{"compound": "TiCuGa", "space_group": "P6_3/mmc, #194", "method": "r2SCAN meta-GGA", "Weiss constant θ [K]": 111}
{"compound": "MgZr3Rh2", "space_group": "P4mm, #99", "method": "r2SCAN meta-GGA", "density of states at the Fermi energy [per eV per atom]": 0.53}
{"compound": "BaRh2Si9", "space_group": "C2/c", "method": "HSEsol", "total magnetic moment per atom [μB per atom]": 0.00}
{"compound": "KBiP2S6", "space_group": "P2_1, #4", "method": "r²SCAN shifted to the HSE06 gap + spin-orbit coupling", "principal refractive index at 589 nm (25° from a)": 2.71, "refractive index at 589 nm for light polarized along b": 2.75, "refractive index n for 589 nm light polarised at 27° to the c axis": 2.84}
{"compound": "Sr5Pt2Zn5", "space_group": "C2/m", "method": "r2SCAN meta-GGA", "density of states at the Fermi level with spin-orbit coupling [per eV per atom]": 0.59}
{"compound": "Tl2MnSnF6", "space_group": "R-3", "method": "r²SCAN+U", "tin electric field gradient (V_zz) [×10²¹ V/m²]": 3.15, "(V_xx − V_yy)/V_zz at the Sn site": 0.02, "fluorine electric field gradient (V_zz) [×10²¹ V/m²]": 4.65, "(V_xx − V_yy)/V_zz at the F site": 0.07}
{"compound": "Ti6ZnIn", "space_group": "Pm-3, #200", "method": "r2SCAN meta-GGA", "d ln M/d ln V": 4.74, "bulk modulus of elasticity [GPa]": 108}
{"compound": "Rb2Gd2TeS3", "space_group": "P3m1, #156", "method": "HSE06 hybrid DFT", "calculated band gap [eV]": 1.77}
{"compound": "cotunnite-type MgH2", "method": "r2SCAN meta-GGA", "calculated minimum direct energy gap [eV]": 4.00}
{"compound": "K2MgBrClI2", "space_group": "Immm, #71", "method": "SevenNet-0 (machine-learned potential)", "volume per atom [Å^3/atom]": 35.0}
{"compound": "BiSn3S6", "space_group": "P2_1/m, #11", "method": "r²SCAN+rVV10", "volume per atom [Å^3/atom]": 24.5}
{"compound": "CuAlBrCl3", "space_group": "P1", "method": "r²SCAN+rVV10 shifted to the HSE06 gap", "photon energy at which the direct absorption coefficient reaches 1 μm⁻¹ [eV]": 4.73, "calculated absorption onset energy minus bandgap [eV]": 0.21, "photon energy at which the direct absorption coefficient reaches 10 μm⁻¹ [eV]": 6.00, "coefficient of direct absorption for 589 nm light [per μm]": 0.00, "ideal solar conversion efficiency of a 0.5 micron thick PV cell without phonon-assisted absorption [%]": 0.0}